DFT results

Task: estimate the PBE+U result for Eu4Rh7As6 (No. 229).
Answer: unit cell volume 634.1 Å³ and number of atoms in the cell 34